crystal, space group, functional, theoretical bandgap [eV]
NbPd4Ta, C2/m, DFT-HSE06, 0.00